{"formula": "Ba2Cu2O5 (barium copper oxide)", "sg": "Pna21", "case": "(011) facet, top layer Ba, then O, from the bulk band edges", "xc": "r²SCAN", "E_vac − E_CBM [eV]": 2.43}
{"formula": "LaAgO2", "sg": "P63/mmc", "case": "(11-20) surface, ending in LaAgO2 over LaAgO2, from the bulk band edges", "xc": "HSE06", "E_vac − E_CBM [eV]": 0.99}
{"formula": "double perovskite barium nickel tungstate(111) surface", "case": "top layer a half-occupied layer of Ni, then BaO3, from the bulk band edges", "xc": "r2SCAN+U", "E_vac − E_CBM [eV]": 1.25}
{"formula": "Ag2 Cd1 Ge1 S4(103) surface", "sg": "I-42m", "case": "top layer S, then Ge, from the bulk band edges", "xc": "r²SCAN", "E_vac − E_CBM [eV]": 4.90}